r²SCAN gives Ni2La2I (P-6m2) a DOS within ~0.2 eV of EF of 0.955 states/eV per atom, a free-carrier plasma energy averaged over all directions of 2.407 eV, a basal-plane Drude plasma energy ħω_p of 2.772 eV, a bare c-axis plasma frequency ωp,c of 1.423 eV, an orientationally averaged ρλ figure of merit of 22.75 10⁻¹⁶ Ω m² and a bulk resistivity × MFP, basal plane of 17.51 10⁻¹⁶ Ω m².